α-lithia, -4.5% biaxial strain parallel to (110) by DFT-LDA → strain energy 23.33 meV/atom, average of the two in-plane principal stresses (tension taken as positive) -11.81 GPa
tetragonal Al2AsSb (space group I-42d), +2.4% biaxial strain parallel to (001) by PET-MAD-S 1.6 (machine-learned potential) → strain energy 7.917 meV/atom, average of the two in-plane principal stresses (tension taken as positive) 2.012 GPa
tetragonal Ir8Ni intermetallic (space group I4/mmm), +1.5% uniaxial deformation along [100], cell otherwise fixed by GFN1-xTB (tight binding) → strain energy 3.086 meV/atom, uniaxial stress (tension positive) 3.905 GPa
YScIn2N4 (space group P4mm), -3% uniaxial strain along [001], other dimensions held by PET-OMAD-S (machine-learned potential) → strain energy 12.33 meV/atom, uniaxial stress (tension positive) -11.07 GPa
rhombohedral MnTeS2 (space group R-3m), -2% biaxial strain parallel to (0001) by CHGNet 0.3.0 (machine-learned potential) → strain energy 2.718 meV/atom, average of the two in-plane principal stresses (tension taken as positive) -1.136 GPa
cubic bismuth tin oxide (Bi12SnO20) (space group I23), -2.4% [111] uniaxial strain by r2SCAN meta-GGA → strain energy 2.106 meV/atom, uniaxial stress (tension positive) -1.715 GPa
monoclinic LaSc3As4Se4 (space group Pm), +0.75% biaxial strain parallel to (010) by r2SCAN meta-GGA → strain energy 0.899 meV/atom, average of the two in-plane principal stresses (tension taken as positive) 0.959 GPa
rhombohedral strontium bismuth selenide (Sr3Bi2Se6) (space group R-3m), -1.5% [1-100] uniaxial strain by r²SCAN+D3(BJ) → strain energy 1.300 meV/atom, uniaxial stress (tension positive) -0.925 GPa
Ag3AlGa2S6 (space group P31c), +2.4% uniaxial strain along [11-20], other dimensions held by DFT (PBEsol) → strain energy 3.360 meV/atom, uniaxial stress (tension positive) 2.451 GPa
ZrW2NbC4 (space group C2/m), +2.4% biaxial strain in the (001) plane by r2SCAN meta-GGA (remark: doubtful) → strain energy 26.49 meV/atom
tetragonal Mn5Fe2Ni7 intermetallic (space group P4/mmm), +3.6% biaxial strain parallel to (001) by SevenNet-l3i5 (machine-learned potential) → strain energy 13.78 meV/atom, average of the two in-plane principal stresses (tension taken as positive) 5.251 GPa
rock-salt cobalt monoxide (space group Fm-3m), -0.8% biaxial strain parallel to (110) by rigid-ion Morse (force field) (remark: not the ground state) → strain energy 1.257 meV/atom, average of the two in-plane principal stresses (tension taken as positive) -2.662 GPa
cubic hafnium(IV) nitride, +3% uniaxial deformation along [110], cell otherwise fixed by DFT (PBEsol) → strain energy 11.16 meV/atom, uniaxial stress (tension positive) 10.20 GPa
hexagonal SiSn (space group P-6m2), +1% biaxial strain parallel to (0001) by TM → strain energy 2.427 meV/atom, average of the two in-plane principal stresses (tension taken as positive) 1.680 GPa
rhombohedral Ti3Si4C7 (space group R3m), +1.6% biaxial strain parallel to (0001) by SevenNet-l3i5+D3(BJ) (machine-learned potential) → strain energy 6.010 meV/atom, average of the two in-plane principal stresses (tension taken as positive) 5.235 GPa
monoclinic strontium superoxide (space group C2/c), applied [100]–[010] shear of +2.4% by MACE-MPA-0 (machine-learned potential) (remark: doubtful: it relaxed to a cell whose proportions differ from the given one's by over 8%) → strain energy 0.226 meV/atom, shear stress σs 0.236 GPa
Mg2Cd2STe3 (space group Cm), -3.6% biaxial strain in the (001) plane by r2SCAN meta-GGA → strain energy 14.29 meV/atom, average of the two in-plane principal stresses (tension taken as positive) -2.037 GPa
triclinic silver bismuth sulfide (AgBi3S6) (space group P-1), -0.8% [010] uniaxial strain by optPBE-vdW → strain energy 0.312 meV/atom, uniaxial stress (tension positive) -0.494 GPa
tetragonal MoPd8 intermetallic (space group I4/mmm), +0.75% biaxial strain parallel to (001) by MACE-MPA-0 (machine-learned potential) → strain energy 0.908 meV/atom, average of the two in-plane principal stresses (tension taken as positive) 1.235 GPa
trigonal SnGe7C4 (space group P3m1), +1% [11-20] uniaxial strain by PET-MAD-S 1.6 (machine-learned potential) → strain energy 0.889 meV/atom, uniaxial stress (tension positive) 1.793 GPa
cubic cesium rubidium vanadium nitride (CsRbV2N4) (space group F-43m), biaxially strained by -3.6% in the (001) plane, cell otherwise fixed by PET-OMat-S (machine-learned potential) → strain energy 35.92 meV/atom, average of the two in-plane principal stresses (tension taken as positive) -9.335 GPa
B11 TiAu, -3% biaxial strain parallel to (110) by PET-OMAD-S (machine-learned potential) → strain energy 31.79 meV/atom, average of the two in-plane principal stresses (tension taken as positive) -11.20 GPa
CuPt-ordered InAlP2, +2% uniaxial deformation along [0001], cell otherwise fixed by GFN1-xTB (tight binding) → strain energy 3.566 meV/atom, uniaxial stress (tension positive) 2.356 GPa
orthorhombic MgRuIn intermetallic (space group Amm2), -3.6% biaxial strain parallel to (001) by r²SCAN+D3(BJ) → strain energy 35.55 meV/atom, average of the two in-plane principal stresses (tension taken as positive) -9.918 GPa
rhombohedral Pb4SnS4Se (space group R-3m), -1% biaxial strain parallel to (0001) by vdW-DF-cx → strain energy 1.328 meV/atom, average of the two in-plane principal stresses (tension taken as positive) -0.797 GPa
In6GaN7 (space group R3), -1.2% uniaxial strain along [1-100] by GFN1-xTB (tight binding) → strain energy 0.683 meV/atom, uniaxial stress (tension positive) -1.098 GPa
ilmenite-type zinc metastannate (space group R-3), +3.6% uniaxial deformation along [0001], cell otherwise fixed by optB88-vdW → strain energy 8.751 meV/atom, uniaxial stress (tension positive) 6.763 GPa
monoclinic Sr4GeTeI2 (space group P2/m), +1.5% [100] uniaxial strain by rev-vdW-DF2 → strain energy 1.020 meV/atom, uniaxial stress (tension positive) 0.566 GPa
rock-salt potassium bromide, -1.5% [111] uniaxial strain by PET-MAD-S 1.6+D3(BJ) (machine-learned potential) → strain energy 0.364 meV/atom, uniaxial stress (tension positive) -0.222 GPa
tetragonal magnesium boron nitride (space group P4/mmm), -0.8% biaxial strain parallel to (001) by optB88-vdW → strain energy 1.262 meV/atom, average of the two in-plane principal stresses (tension taken as positive) -2.376 GPa
MgAg2SnS4 (space group P-42m), -2% biaxial strain in the (001) plane by SOGGA → strain energy 2.834 meV/atom, average of the two in-plane principal stresses (tension taken as positive) -0.977 GPa
tetragonal MoRh6Sn intermetallic (space group P4/mmm), -2% biaxial strain parallel to (001) by SevenNet-0 (machine-learned potential) → strain energy 9.178 meV/atom, average of the two in-plane principal stresses (tension taken as positive) -5.170 GPa